Calculated properties

Compound; Functional; Separation between the self-trapped electron level and the bottom of the conduction band [eV]; Electron self-trapping energy [eV]; Energy level below the CBM of an electron self-trapped on Zr [eV]
orthorhombic perovskite calcium zirconate; r²SCAN; 0.74; 0.05; 0.74